[r²SCAN] Fe8Co (I4/mmm): volumetric mass density = 8.01 g/cc
[r2SCAN+rVV10] a-Zn35.2Ga4.2Sn3.7Al3.2O53.7 (remark: a learned potential made the glass): gravimetric density = 5.512 g/cc, tensile modulus = 100.071 GPa, mean cation coordination number = 4.381, avg. bond length = 1.971 Å, formation energy relative to the pure elements = -1.743 eV per atom
[r²SCAN] Rb2MgB2O5 (C2): volumetric mass density = 2.87 g/cc, formation energy ΔEcp relative to the most competing phases = 41 meV/atom, cohesive energy Ec = 5.49 eV per atom
[GGA-PBEsol] AgErTe2 (R-3m): volumetric mass density = 8.024 g/cc, average nearest-neighbor distance = 3.000 Å, c-axis lattice parameter = 19.96 Å, mean Ag-site bond distance (CN = 6) = 2.980 Å [experiment: AgErTe2 (trigonal, CuScS2 type, P3m1): density 7.8 g/cm³ (single crystal, X-ray)]
[r²SCAN] Y2Cu2O5 (I4_1/amd): volumetric mass density = 5.29 g/cc, formation energy ΔEcp relative to the most competing phases = 270 meV/atom, cohesive energy Ec = 5.58 eV per atom
[r²SCAN] YMgGe (P-62m): volumetric mass density = 4.66 g/cc, formation energy ΔEcp relative to the most competing phases = 79 meV/atom, cohesive energy Ec = 3.91 eV per atom, N(EF) = 0.30 per eV per atom
[r²SCAN] Sc2Ti2O7 (C2/m): volumetric mass density = 3.43 g/cc, cohesive energy Ec = 6.95 eV per atom
[r²SCAN] Be2SiO4 (P-42m): volumetric mass density = 3.13 g/cc, formation energy ΔEcp relative to the most competing phases = 151 meV/atom, cohesive energy Ec = 6.24 eV per atom [experiment: Be2SiO4 (phenakite, R-3): density 3 g/cm³ (natural, approximate)]
[a learned potential] a-Al–Si–Sr–O–N (18.8 at.% Al, 16 at.% Si, 5.2 at.% Sr, 49.2 at.% O and 10.8 at.% N): specific mass = 2.996 g/cc, number density = 76.754 atoms/nm³, mean cation coordination number = 4.536
[r²SCAN] amorphous Ni50B40Mo10 (remark: a learned potential made the glass): specific mass = 7.85 g/cc
[r²SCAN] RuPtCuAl3 (Cmmm), 1 + 1 superlattice: volumetric mass density = 9.047 g/cc, average nearest-neighbor distance = 2.565 Å, unit cell dimension a = 4.260 Å, unit-cell edge length b = 12.85 Å, c-axis lattice parameter = 5.910 Å, mean separation ⟨d⟩ between ruthenium and its 14 closest neighbors = 2.755 Å
[a learned potential] a-AsSe (atomic ratio As:Se = 51:49): specific mass = 4.287 g/cc, number density = 33.569 atoms/nm³, ⟨CN⟩ = 2.518
[r2SCAN+rVV10] MgScAlO4 (R3m): volumetric mass density = 3.56 g/cc, formation energy ΔEcp relative to the most competing phases = 58 meV/atom, cohesive energy Ec = 6.45 eV per atom
[a learned potential] a-La16.8Si13.1Sc7.5O62.6: specific mass = 4.674 g/cc, number density = 69.651 atoms/nm³, mean cation coordination number = 5.889
[r²SCAN] Ti3Fe3Ir3In2Ga (Imm2): volumetric mass density = 11.54 g/cc, average nearest-neighbor distance = 2.597 Å, unit cell dimension a = 4.314 Å, unit-cell edge length b = 12.94 Å, c-axis lattice parameter = 6.120 Å, mean separation ⟨d⟩ between gallium and its 8 closest neighbors = 2.586 Å
[GGA-PBEsol] Fe6SbSi (P4/mmm): volumetric mass density = 8.648 g/cc, average nearest-neighbor distance = 2.444 Å, unit cell dimension a = 3.964 Å, c-axis lattice parameter = 5.924 Å, mean Sb-site bond distance (CN = 14) = 2.675 Å
[r²SCAN] PaBeCSb (P4/nmm): volumetric mass density = 8.31 g/cc, formation energy ΔEcp relative to the most competing phases = 160 meV/atom, cohesive energy Ec = 5.38 eV per atom
[r²SCAN] TaRh3Ge3 (Pm): volumetric mass density = 10.82 g/cc, formation energy ΔEcp relative to the most competing phases = 126 meV/atom, cohesive energy Ec = 5.59 eV per atom, N(EF) = 0.50 per eV per atom
[r²SCAN] NbMo4 (R-3m): volumetric mass density = 9.87 g/cc, formation energy ΔEcp relative to the most competing phases = 2 meV/atom, cohesive energy Ec = 5.86 eV per atom, N(EF) = 0.47 per eV per atom
[r²SCAN] Rh(NO2)3 (R3): volumetric mass density = 3.45 g/cc, formation energy ΔEcp relative to the most competing phases = 25 meV/atom, cohesive energy Ec = 4.03 eV per atom
[r²SCAN] Li3Ca4NbSi4 (P-43m): volumetric mass density = 2.24 g/cc, formation energy ΔEcp relative to the most competing phases = 237 meV/atom, cohesive energy Ec = 3.45 eV per atom
[r²SCAN] Li2MnSnSe4 (I-4): volumetric mass density = 4.09 g/cc, formation energy ΔEcp relative to the most competing phases = -7 meV/atom, cohesive energy Ec = 3.44 eV per atom [experiment: Li2MnSnSe4 (orthorhombic): density 4.126 g/cm³ (X-ray density)]
[r²SCAN] CoNi2Zn (Fm-3m): volumetric mass density = 8.86 g/cc, formation energy ΔEcp relative to the most competing phases = 83 meV/atom, cohesive energy Ec = 3.93 eV per atom, N(EF) = 0.68 per eV per atom
[r2SCAN+U] CuZnMo2O8 (P1): volumetric mass density = 4.33 g/cc, formation energy ΔEcp relative to the most competing phases = 17 meV/atom